NiInTaSe3 (P21/m)
functional: r²SCAN
worst-axis ρ_0λ: 684 ×10⁻¹⁶ Ω m²

Y3MgIn2 (P4/mmm)
functional: r²SCAN
worst-axis ρ_0λ: 53.7 ×10⁻¹⁶ Ω m²

FeRhPd2 (P4mm)
functional: r²SCAN
worst-axis ρ_0λ: 18.1 ×10⁻¹⁶ Ω m²
spin polarization of the current: 17 %

ScPd4Zn5 (P4/mmm)
functional: r²SCAN
worst-axis ρ_0λ: 28.6 ×10⁻¹⁶ Ω m²

Y3Pt7Ga4 (C2/m)
functional: r²SCAN
worst-axis ρ_0λ: 32.4 ×10⁻¹⁶ Ω m²

Ni6Ge2Si (P-62m)
functional: r²SCAN
worst-axis ρ_0λ: 22.2 ×10⁻¹⁶ Ω m²

Sc3CoAl3Si2 (P-62m)
functional: r²SCAN
worst-axis ρ_0λ: 29.4 ×10⁻¹⁶ Ω m²

Mg4Pd5Cu (P4/mmm)
functional: r²SCAN
worst-axis ρ_0λ: 24.0 ×10⁻¹⁶ Ω m²

Mg3In (I4/mmm)
functional: r²SCAN
worst-axis ρ_0λ: 9.86 ×10⁻¹⁶ Ω m²

Mn4CoZnN2 (P-6m2)
functional: r²SCAN
worst-axis ρ_0λ: 60.6 ×10⁻¹⁶ Ω m²

EuPt2Si2 (P4/nmm)
functional: r²SCAN
worst-axis ρ_0λ: 32.4 ×10⁻¹⁶ Ω m²

Ba2PdAu7 (P-4m2)
functional: r²SCAN
worst-axis ρ_0λ: 37.7 ×10⁻¹⁶ Ω m²

Ca3Cu7Ga2 (R-3m)
functional: r²SCAN
worst-axis ρ_0λ: 18.8 ×10⁻¹⁶ Ω m²

Mg2PtGa6 (C2/m)
functional: r²SCAN
worst-axis ρ_0λ: 15.3 ×10⁻¹⁶ Ω m²

ordered YIn0.5Al0.5 (Amm2)
functional: r²SCAN
worst-axis ρ_0λ: 30.8 ×10⁻¹⁶ Ω m²
spin polarization of the current: 38 %

Hf6Ge2B (P-62m)
functional: r²SCAN
worst-axis ρ_0λ: 43.4 ×10⁻¹⁶ Ω m²

Co4Ir (Imma)
functional: r²SCAN
worst-axis ρ_0λ: 11.9 ×10⁻¹⁶ Ω m²
spin polarization of the current: 48 %

Y6C2AsS3 (C2/m)
functional: r²SCAN
worst-axis ρ_0λ: 45.8 ×10⁻¹⁶ Ω m²

Rb2PaNpTe4 (P2/m)
functional: r2SCAN+rVV10
worst-axis ρ_0λ: 359 ×10⁻¹⁶ Ω m²
spin polarization of the current: 100 %

Al8BC5 (R-3m)
functional: r²SCAN
worst-axis ρ_0λ: 203 ×10⁻¹⁶ Ω m²

Ca2Au4Zn3Ge (P-4m2)
functional: r²SCAN
worst-axis ρ_0λ: 30.6 ×10⁻¹⁶ Ω m²

Y4Cu2ZnAl (R-3m)
functional: r²SCAN
worst-axis ρ_0λ: 18.9 ×10⁻¹⁶ Ω m²

Au3Ge (Pmm2)
functional: r²SCAN
worst-axis ρ_0λ: 11.5 ×10⁻¹⁶ Ω m²

La3RhPd2Sn3 (P-62m)
functional: r²SCAN
worst-axis ρ_0λ: 43.0 ×10⁻¹⁶ Ω m²

ErRhGe (Pnma)
functional: r²SCAN
worst-axis ρ_0λ: 29.1 ×10⁻¹⁶ Ω m²

Nb2S3 (P21/m)
functional: r²SCAN
worst-axis ρ_0λ: 213 ×10⁻¹⁶ Ω m²
spin polarization of the current: 15 %

Ti3Cr2Si3 (P63/mcm)
functional: r²SCAN
worst-axis ρ_0λ: 77.4 ×10⁻¹⁶ Ω m²

ScNb4S8 (P63/mmc)
functional: r²SCAN
worst-axis ρ_0λ: 151 ×10⁻¹⁶ Ω m²

ZrTa3Ni2 (Fmm2)
functional: r²SCAN
worst-axis ρ_0λ: 14.1 ×10⁻¹⁶ Ω m²

Sc3RhGa3 (C2/m)
functional: r²SCAN
worst-axis ρ_0λ: 49.8 ×10⁻¹⁶ Ω m²

HfTaC2 (P4/mmm)
functional: r²SCAN
worst-axis ρ_0λ: 10.5 ×10⁻¹⁶ Ω m²

NiPd6Al (Cmmm)
functional: r²SCAN
worst-axis ρ_0λ: 24.3 ×10⁻¹⁶ Ω m²